Computed values

formula	space group	functional	result
Sm2K3SbTe6	C2/m	r²SCAN+rVV10	mean Bader basin volume (K) 22.4 Å³; mean Bader basin volume (Sm) 20.3 Å³; mean Bader basin volume (Sb) 25.1 Å³; mean Bader basin volume (Te) 49.4 Å³
BaPdCuSi	R3m	r2SCAN	mean Bader basin volume (Ba) 28.7 Å³; mean Bader basin volume (Pd) 22.4 Å³; mean Bader basin volume (Cu) 16.6 Å³; mean Bader basin volume (Si) 21.0 Å³
NiZn2Tl3F9	P-3m1	r²SCAN+U	mean Bader basin volume (Tl) 23.7 Å³; mean Bader basin volume (Zn) 8.6 Å³; mean Bader basin volume (Ni) 8.8 Å³; mean Bader basin volume (F) 12.4 Å³
V6Mn5Co	Immm	r2SCAN	mean Bader basin volume (V) 11.0 Å³; mean Bader basin volume (Mn) 14.5 Å³; mean Bader basin volume (Co) 14.6 Å³
AlPt2ScCa	I-4m2	r2SCAN	mean Bader basin volume (Ca) 14.2 Å³; mean Bader basin volume (Sc) 10.9 Å³; mean Bader basin volume (Pt) 33.8 Å³; mean Bader basin volume (Al) 9.4 Å³
Pd2Ba6P	Pnnm	r2SCAN	mean Bader basin volume (Ba) 45.5 Å³; mean Bader basin volume (Pd) 49.7 Å³; mean Bader basin volume (P) 44.7 Å³
PtCo4V	P6/mmm	r2SCAN	mean Bader basin volume (V) 9.4 Å³; mean Bader basin volume (Co) 11.2 Å³; mean Bader basin volume (Pt) 18.0 Å³
Pa2MgK2Se6	C2/m	r²SCAN+rVV10	mean Bader basin volume (K) 22.3 Å³; mean Bader basin volume (Mg) 6.5 Å³; mean Bader basin volume (Pa) 21.3 Å³; mean Bader basin volume (Se) 39.8 Å³
TaNb2Mn9	R-3m	r2SCAN	mean Bader basin volume (Ta) 18.0 Å³; mean Bader basin volume (Nb) 16.0 Å³; mean Bader basin volume (Mn) 13.5 Å³
MgCo4(P2O7)4	P1	r²SCAN+U	mean Bader basin volume (Mg) 5.4 Å³; mean Bader basin volume (Co) 7.3 Å³; mean Bader basin volume (P) 2.8 Å³; mean Bader basin volume (O) 14.4 Å³
MnTaGe	Pnma	r2SCAN	mean Bader basin volume (Ta) 15.1 Å³; mean Bader basin volume (Mn) 11.9 Å³; mean Bader basin volume (Ge) 17.0 Å³
CuNi4La2B4	C2/m	r2SCAN	mean Bader basin volume (La) 20.0 Å³; mean Bader basin volume (Ni) 12.6 Å³; mean Bader basin volume (Cu) 15.0 Å³; mean Bader basin volume (B) 9.0 Å³
SnN2F2	Cm	r²SCAN+rVV10	mean Bader basin volume (Sn) 23.5 Å³; mean Bader basin volume (N) 18.3 Å³; mean Bader basin volume (F) 16.8 Å³
NH4AlF4	P42/mbc	r²SCAN+rVV10	mean Bader basin volume (N) 13.7 Å³; mean Bader basin volume (H) 2.4 Å³; mean Bader basin volume (Al) 3.0 Å³; mean Bader basin volume (F) 13.3 Å³
CeLaH4	P4/mmm	r2SCAN	mean Bader basin volume (La) 24.1 Å³; mean Bader basin volume (Ce) 23.3 Å³; mean Bader basin volume (H) 10.2 Å³
Pd2Te3Se	C2/m	r²SCAN+rVV10	mean Bader basin volume (Pd) 17.2 Å³; mean Bader basin volume (Te) 30.6 Å³; mean Bader basin volume (Se) 26.0 Å³
AlSc2	P63/mmc	r2SCAN	mean Bader basin volume (Sc) 14.1 Å³; mean Bader basin volume (Al) 35.6 Å³
WTl4O5	I4/m	r2SCAN	mean Bader basin volume (Tl) 26.8 Å³; mean Bader basin volume (W) 8.6 Å³; mean Bader basin volume (O) 13.2 Å³
TlLu3C	Pm-3m	r2SCAN	mean Bader basin volume (Lu) 16.1 Å³; mean Bader basin volume (Tl) 41.4 Å³; mean Bader basin volume (C) 17.5 Å³
UAcCa2O6	R3	r²SCAN+U	mean Bader basin volume (Ca) 12.2 Å³; mean Bader basin volume (Ac) 22.6 Å³; mean Bader basin volume (U) 16.1 Å³; mean Bader basin volume (O) 16.1 Å³
NaTl3Cl6	P21/c	r²SCAN+rVV10	mean Bader basin volume (Na) 8.8 Å³; mean Bader basin volume (Tl) 26.5 Å³; mean Bader basin volume (Cl) 31.0 Å³
MnZn2Cl6	C2/c	r²SCAN+U+rVV10	mean Bader basin volume (Zn) 12.4 Å³; mean Bader basin volume (Mn) 11.5 Å³; mean Bader basin volume (Cl) 28.5 Å³
LiMn2P4O14	P1	r²SCAN+U	mean Bader basin volume (Li) 3.6 Å³; mean Bader basin volume (Mn) 7.3 Å³; mean Bader basin volume (P) 2.8 Å³; mean Bader basin volume (O) 15.5 Å³
C5H10N2O8Zn	P-1	r²SCAN+rVV10	mean Bader basin volume (N) 12.7 Å³; mean Bader basin volume (H) 2.2 Å³; mean Bader basin volume (Zn) 8.9 Å³; mean Bader basin volume (C) 8.1 Å³; mean Bader basin volume (O) 17.2 Å³
FeLaO3 perovskite	Pnma	r²SCAN+U	mean Bader basin volume (La) 17.5 Å³; mean Bader basin volume (Fe) 7.3 Å³; mean Bader basin volume (O) 12.1 Å³
Zn2K3O4	C2/c	r2SCAN	mean Bader basin volume (K) 18.8 Å³; mean Bader basin volume (Zn) 10.8 Å³; mean Bader basin volume (O) 16.7 Å³
PuInTlCl6	Pc	r²SCAN+U	mean Bader basin volume (Tl) 32.0 Å³; mean Bader basin volume (In) 31.3 Å³; mean Bader basin volume (Pu) 18.1 Å³; mean Bader basin volume (Cl) 31.1 Å³
ZrI2Br	Cmcm	r²SCAN+rVV10	mean Bader basin volume (Zr) 14.8 Å³; mean Bader basin volume (I) 45.8 Å³; mean Bader basin volume (Br) 37.0 Å³
RhCoBa2O6	I4/mmm	r²SCAN+U	mean Bader basin volume (Ba) 20.4 Å³; mean Bader basin volume (Co) 7.9 Å³; mean Bader basin volume (Rh) 10.0 Å³; mean Bader basin volume (O) 11.6 Å³
Co3Zr4	C2/m	r2SCAN	mean Bader basin volume (Zr) 17.0 Å³; mean Bader basin volume (Co) 19.5 Å³
ZnCuRuSc	Pmmm	r2SCAN	mean Bader basin volume (Sc) 9.7 Å³; mean Bader basin volume (Ru) 19.5 Å³; mean Bader basin volume (Cu) 14.9 Å³; mean Bader basin volume (Zn) 13.7 Å³
YPt2Ge	Cmcm	r2SCAN	mean Bader basin volume (Y) 13.9 Å³; mean Bader basin volume (Pt) 22.1 Å³; mean Bader basin volume (Ge) 14.0 Å³